Simulation summary

- bowieite (rhodium sesquisulfide): r²SCAN volume of the unit cell (Z = 4) 315.0 Å³
- Ti8V15O52(AsO4) (R3, No. 146): r²SCAN volume of the unit cell (hexagonal axes) 3684 Å³, number of atoms in the cell 240
- ZrIr2 intermetallic (Cmmm, No. 65): HISS volume of the unit cell 190.6 Å³, number of atoms in the cell 12, volume per atom 15.88 Å³
- CoCu4Al7 (Cmm2): EAM (force field) volume of the unit cell 367.0 Å³, number of atoms in the cell 24, volume per atom 15.29 Å³
- CsLa(CO3)2 (C2/c, No. 15): r²SCAN volume of the unit cell (40 atoms) 632.4 Å³
- potassium gallium iodide (K4GaI5) (I4, No. 79): PET-MAD-S 1.6 (machine-learned potential) volume of the unit cell (Z = 2) 864.2 Å³
- Sc4CoGa3 (P4/mmm): r²SCAN volume of the unit cell (Z = 1) 143.5 Å³
- MgDyAlPb2 intermetallic (P3m1, No. 156): HSE06 volume of the unit cell (Z = 1) 141.9 Å³, volume per atom 28.38 Å³
- L12 Ni3Fe: PBE volume of the unit cell 44.59 Å³, number of atoms in the cell 4
- Co2Ag2CuIr (C2/m): r²SCAN volume of the unit cell 338.9 Å³, number of atoms in the cell 24
- Ca2PdTl intermetallic (Fm-3m, No. 225): r²SCAN volume of the unit cell (16 atoms) 398.6 Å³, volume per atom 24.91 Å³
- wurtzite ZnO (P63mc): PBEsol volume of the unit cell (Z = 2) 47.43 Å³
- CoPd intermetallic (R-3m, No. 166): PBEsol volume of the unit cell (hexagonal axes) 76.40 Å³, number of formula units Z 3
- tantalum manganese gallium carbide (Ta3MnGa2C2) (P3m1, No. 156): r²SCAN volume of the unit cell 109.5 Å³, number of atoms in the cell 8, volume per atom 13.69 Å³
- Li2SnSTe2 (P3m1): PET-OMAD-S (machine-learned potential) volume of the unit cell 135.8 Å³, number of formula units Z 1
- magnesium fluorosilicate (Fm-3m, No. 225): SevenNet-0 (machine-learned potential) volume of the unit cell (32 atoms) 406.0 Å³
- SrCaSbI (Pmmm, No. 47): PET-OMAD-S (machine-learned potential) volume of the unit cell 138.1 Å³, number of atoms in the cell 4
- MgCd2Sc6Al3 intermetallic (C2/m, No. 12): PBEsol volume of the unit cell (Z = 2) 483.7 Å³, volume per atom 20.15 Å³
- In2SbSe (P4/mmm, No. 123): MS-B86bl volume of the unit cell (Z = 1) 106.6 Å³
- lanthanum gold antimonide (LaAu2Sb) (P63/mmc, No. 194): r²SCAN volume of the unit cell 194.5 Å³, number of formula units Z 2
- SrBiBS4 (C2/m, No. 12): PBEsol volume of the unit cell (28 atoms) 622.8 Å³, volume per atom 22.24 Å³
- rubidium osmium oxide (RbOs2O6) (Fd-3m, No. 227): PBEsol volume of the unit cell 1045 Å³, number of atoms in the cell 72
- zinc cadmium aluminum selenide (ZnCd2Al2Se6) (P1, No. 1): SG4 volume of the unit cell 282.7 Å³, number of formula units Z 1
- Sn3AsS6 (P21/m, No. 11): r2SCAN+rVV10 volume of the unit cell (20 atoms) 487.2 Å³